DFT-PBEsol predicts that HfAl₃ (space group Fmmm) has a volume of the conventional unit cell of 271.0 Å³, a number of formula units Z of 4 and a volume per atom of 16.93 Å³.
DFT-PBEsol predicts that Mg₂Sc₂Pt₄B (space group I4/mmm) has a volume of the conventional unit cell (Z = 2) of 286.4 Å³.
DFT-HSE06 gives AgAsS (space group Pnma) a conventional cell volume (Z = 4) of 284.0 Å³ and a volume per atom of 23.67 Å³.
optB88-vdW gives CaPdAu (space group Imma) a unit cell volume of 243.1 Å³ and a number of formula units Z of 4.
DFT-r2SCAN predicts that double perovskite Sr₂DyRuO₆ has a volume of the conventional unit cell of 273.6 Å³ and a number of formula units Z of 2.
DFT-r2SCAN gives Ti₅CuAl₄ (space group P4/mmm) a conventional cell volume of 156.4 Å³ and a number of formula units Z of 1.
DFT-PBEsol gives Ag₂GeO₃ (space group Pmmn) a cell volume (Z = 2) of 162.0 Å³.
r²SCAN+U predicts that CsMnCl4 (space group P4/mbm) has a cell volume (Z = 2) of 372.6 Å³ and a volume per atom of 31.05 Å³.
DFT-r2SCAN predicts that PdInF₅ (space group C2/c) has a unit cell volume of 408.0 Å³, a number of formula units Z of 4 and a volume per atom of 14.57 Å³.
rev-vdW-DF2 gives MoO3 (space group C2) a volume of the unit cell (112 atoms) of 1532 Å³.
DFT-r2SCAN gives CoFeAs (space group P4/nmm) a cell volume V (Z = 2) of 75.48 Å³ and a volume per atom of 12.58 Å³.
r²SCAN+rVV10 predicts that CsNaSnO₃ (space group Cmcm) has a cell volume V of 405.6 Å³, a number of atoms in the cell of 24 and a volume per atom of 16.90 Å³.
DFT-r2SCAN predicts that BaMgBiH (space group P4/nmm) has a cell volume V of 213.8 Å³, a number of atoms in the cell of 8 and a volume per atom of 26.72 Å³.
PET-OMat-S (machine-learned potential) predicts that CaIrFeGe₂ (space group I4̄m2) has a unit cell volume of 175.9 Å³, a number of formula units Z of 2 and a volume per atom of 17.59 Å³.
rVV10 gives CuF₂ (space group Pbca) a cell volume V of 137.1 Å³, a number of formula units Z of 4 and a volume per atom of 11.43 Å³.
r²SCAN+U predicts that Co2Te3O8 (space group C2/c) has a unit cell volume of 764.9 Å³ and a number of atoms in the cell of 52.
DFT-HSE06 gives BaWO₃F₂ (space group Pmmn) a unit-cell volume (Z = 2) of 206.5 Å³.
DFT-PBEsol gives Ba₂AuAs (space group Immm) a unit-cell volume of 240.7 Å³ and a number of atoms in the cell of 8.
DFT-r2SCAN gives B3 BeTe a volume of the conventional unit cell of 182.0 Å³ and a number of formula units Z of 4.
DFT-r2SCAN gives ScAlTa₂O₈ (space group P2) a volume of the conventional unit cell of 130.6 Å³ and a number of atoms in the cell of 12.
DFT-HSE06 gives C4H7BrINO2 (space group Cc) a volume of the conventional unit cell (Z = 4) of 1051 Å³.
DFT-r2SCAN gives NiO (space group P6₃/mmc) a unit cell volume of 36.40 Å³ and a number of atoms in the cell of 4.
DFT (LDA) predicts that V2SbTe2 (space group P63/mmc) (remark: doubtful: it relaxed to a cell whose proportions differ from the given one's by over 8%) has a cell volume V of 213.6 Å³, a number of formula units Z of 2 and a volume per atom of 21.36 Å³.
DFT-r2SCAN predicts that Ba3Rh7P2 (space group R-3m) has a unit cell volume (hexagonal axes) of 693.4 Å³ and a number of formula units Z of 3.
DFT-HSE06 predicts that SrGa₂P₂ (space group R3̄m) has a unit cell volume (hexagonal axes) of 336.9 Å³ and a number of formula units Z of 3.
optB88-vdW predicts that TiGeSi₂O₈ (space group Immm) has a unit cell volume (24 atoms) of 218.8 Å³ and a volume per atom of 9.117 Å³.
DFT-r2SCAN predicts that Be₂Zn₃CdSe₂S₂Te₂ (space group P1) has a unit cell volume (12 atoms) of 268.0 Å³.
r²SCAN+rVV10 gives Sr2(S2O7)(SO4) (space group P1) a volume of the conventional unit cell (Z = 1) of 228.5 Å³.
DFT-r2SCAN predicts that Th₃Si₅H (space group P6̄2m) has a conventional cell volume of 179.9 Å³, a number of atoms in the cell of 9 and a volume per atom of 19.99 Å³.
DFT-PBEsol gives Pt₅B₂ (space group C2/c) a conventional cell volume of 369.5 Å³, a number of atoms in the cell of 28 and a volume per atom of 13.20 Å³.
DFT-HSE06 predicts that Zn₂OSe (space group I4̄2d) has a conventional cell volume of 266.2 Å³ and a number of formula units Z of 4.
DFT-PBE predicts that ScGaSi₂O₇ (space group C2) has a unit cell volume (22 atoms) of 246.7 Å³.